Simulation summary

We ran PBEsol+DMFT on TiZnGa(11-20) in P-6m2, hexagonal (4.2 Å slab) and found that its Sommerfeld coefficient γ is 13.308 mJ/(mol K²). We ran PBEsol+DMFT on Ta2VFe3 in R-3m (+1.5% biaxial strain in the (0001) plane) and found that its Sommerfeld coefficient γ is 28.512 mJ/(mol K²). We ran PBEsol+DMFT on SrCu$_3$O$_4$ in Cmmm, orthorhombic (-0.5% uniaxial deformation along [010]) and found that its Sommerfeld coefficient γ is 25.232 mJ/(mol K²). We ran PBEsol+DMFT on VTa in Cmmm, orthorhombic and found that its Sommerfeld coefficient γ is 11.128 mJ/(mol K²). We ran PBEsol+DMFT on AgPdO$_2$ in Pmmm, orthorhombic (constrained to the AgCuO$_2$ lattice) and found that its Sommerfeld coefficient γ is 2.948 mJ/(mol K²). We ran PBEsol+DMFT on La$_2$Pd$_3$CuSi$_4$ in P-4m2, tetragonal and found that its Sommerfeld coefficient γ is 9.48 mJ/(mol K²). We ran PBEsol+DMFT on Pd$_5$InSe in P4/mmm, tetragonal and found that its Sommerfeld coefficient γ is 7.000 mJ/(mol K²). We ran PBEsol+DMFT on Zr2TiAu in P4/mmm and found that its Sommerfeld coefficient γ is 9.812 mJ/(mol K²). When LuNi5 in P6/mmm (+3% uniaxial strain along [0001]) is calculated with PBEsol+DMFT, the Sommerfeld coefficient γ is 42.108 mJ/(mol K²). We ran PBEsol+DMFT on Ca$_2$Cu$_3$O$_5$ in Cmmm, orthorhombic and found that its Sommerfeld coefficient γ is 10.92 mJ/(mol K²). We ran PBEsol+DMFT on Ti2FeCo in P4/mmm and found that its Sommerfeld coefficient γ is 12.948 mJ/(mol K²). When Li2RuO3 in C2/m (C2 order with 50% unlike pairs) is calculated with PBEsol+DMFT, the Sommerfeld coefficient γ is 25.344 mJ/(mol K²). When tetragonal SrCuO$_2$ (+2.4% uniaxial deformation along [110]) is calculated with PBEsol+DMFT, the Sommerfeld coefficient γ is 2.568 mJ/(mol K²). When MgTi2Ir in Fm-3m (on the lattice of MgSc2Ir) is calculated with PBEsol+DMFT, the Sommerfeld coefficient γ is 17.068 mJ/(mol K²). When Nb$_2$Fe$_3$Pt$_3$ in Pmmm, orthorhombic is calculated with PBEsol+DMFT, the Sommerfeld coefficient γ is 44.624 mJ/(mol K²). We ran PBEsol+DMFT on Hf$_3$TiZn in Cmcm, orthorhombic and found that its Sommerfeld coefficient γ is 19.835 mJ/(mol K²). When Ca$_2$FeNi$_3$P$_4$ in P-4m2, tetragonal is calculated with PBEsol+DMFT (remark: not the ground state), the Sommerfeld coefficient γ is 34.15 mJ/(mol K²). We ran PBEsol+DMFT on RhNi$_3$(111) in Pm-3m, cubic (8.2 Å slab) and found that its Sommerfeld coefficient γ is 36.428 mJ/(mol K²). We ran PBEsol+DMFT on CrIr3 in Pm-3m and found that its Sommerfeld coefficient γ is 16.224 mJ/(mol K²). We ran PBEsol+DMFT on Ca$_2$Ni$_2$O$_5$ in P4/mmm, tetragonal ((110) biaxial strain, ε = +2.4%) (remark: doubtful: differences from other cells or methods may come from unequal k-meshes, smearings or other settings) and found that its Sommerfeld coefficient γ is 24.318 mJ/(mol K²). We ran PBEsol+DMFT on Rh$_2$CdLi$_3$ in Cmmm, orthorhombic and found that its Sommerfeld coefficient γ is 8.946 mJ/(mol K²). We ran PBEsol+DMFT on Co$_5$Pd$_2$ in C2/m, monoclinic and found that its Sommerfeld coefficient γ is 176.82 mJ/(mol K²). When Ru$_3$CoPt$_2$Ni$_2$ in Pmmm, orthorhombic is calculated with PBEsol+DMFT, the Sommerfeld coefficient γ is 58.288 mJ/(mol K²). When Ni$_3$Sb in P6$_3$/mmc, hexagonal is calculated with PBEsol+DMFT, the Sommerfeld coefficient γ is 12.504 mJ/(mol K²).